Simulation summary

Calculations on Mg<sub>2</sub>V<sub>2</sub>O<sub>7</sub> (magnesium pyrovanadate) [#2] with r²SCAN yield a K of 84.1 GPa. With r2SCAN+U, we obtain for Ruddlesden–Popper Sr3V2O7 [I4/mmm] a K of 146 GPa.